Calculated properties

crystal & symmetry & case & functional & result \\
\hline
NaMgP & No. 62 & - & DFT-r2SCAN & mean mass of the heavier carrier 1.19 mₑ \\
ZrNI (zirconium nitride iodide) & No. 166 & - & r2SCAN+rVV10 & volume 21.1 Å³/atom \\
Na$_{2}$H(BH$_{4}$) & No. 26 & - & DFT-r2SCAN & formation energy -0.33 eV/atom \\
Lu$_{4}$Ir$_{7}$Si$_{6}$ & No. 229 & - & DFT-r2SCAN & density 13.53 g/cm³; energy above competing phases -1 meV/atom; cohesive energy 6.72 eV/atom; states at Fermi level 0.31 per eV per atom \\
alpha-tungsten carbide & - & +3% equibiaxial strain in (0001), other strain components zero & SevenNet-0 (machine-learned potential) & lowest optical phonon at the zone centre (negative if imaginary) 342.8 cm⁻¹ \\
Cs2AgNbSe4 & Fddd & - & DFT-HSE06 & calculated band gap 2.67 eV \\
Cs$_{2}$Pd$_{3}$Se$_{4}$ & No. 69 & - & HSEsol & calculated least direct gap 2.15 eV; density 5.83 g/cm³; energy above competing phases -102 meV/atom \\
BiSbTe$_{3}$ & No. 160 & 2D sheet, layer count 3 & DFT (LDA) & cleavage energy 0.37 J/m2 \\